Calculated properties

formula; symmetry; theory; enthalpy of formation [eV per atom]
Pd6Ag3AuSn2; Cm; DFT (PBEsol); -0.3